Task: estimate the r²SCAN+rVV10 result for RbNbSe3 in Cmc21.
Answer: unit cell volume (Z = 4) 566.6 Å³ and volume per atom 28.33 Å³

Task: estimate the r²SCAN result for GaVO4 in P2/c.
Answer: unit cell volume 115.4 Å³, number of atoms in the cell 12 and volume per atom 9.620 Å³

Task: estimate the PET-OMAD-S (machine-learned potential) result for Mg3ZnTe2Se2 in Cmmm.
Answer: unit cell volume 361.5 Å³, number of atoms in the cell 16 and volume per atom 22.59 Å³

Q: What does r²SCAN give for CsBa3GeCl3 in Pm-3m?
A: The unit cell volume is 296.6 Å³ and the number of formula units Z is 1.

Q: What does BLYP give for Sn2PbCdS4 in P4/mmm?
A: The unit cell volume is 213.8 Å³ and the number of formula units Z is 1.

Task: estimate the r²SCAN+rVV10 result for TlPb3O3F in Pm.
Answer: unit cell volume 157.6 Å³ and number of atoms in the cell 8

Task: estimate the r²SCAN result for Sn2SSe in P4/mmm.
Answer: unit cell volume 103.2 Å³ and number of formula units Z 1

Task: estimate the r²SCAN result for CoTe2 in P-3m1.
Answer: unit cell volume 69.51 Å³, number of atoms in the cell 3 and volume per atom 23.17 Å³

Q: What does LAK give for ferroelectric LiTaO3 in R3c?
A: The unit cell volume (hexagonal axes) is 320.4 Å³ and the number of formula units Z is 6.

Q: What does GGA-PBE give for double perovskite cesium sodium scandium chloride?
A: The unit cell volume (Z = 4) is 1226 Å³.

Task: estimate the MACE-MPA-0 (machine-learned potential) result for CoPt2Pd in P-1.
Answer: unit cell volume 58.64 Å³ and number of formula units Z 1

Task: estimate the optB88-vdW result for ZrSSe in P2/m.
Answer: unit cell volume 145.0 Å³ and number of formula units Z 2